Computed values

Within HSE06, Sr₂MnSi₂O₇ melilite (remark: with a line 82% as strong at 1002 cm⁻¹) is found to have a HSE06 frequency of the most intense IR mode of 909 cm-1.